Simulation summary

orthorhombic SrBrCl in Pnma, #62 was studied in r²SCAN+rVV10, where its net magnetic moment equals 0.00 μB per formula unit.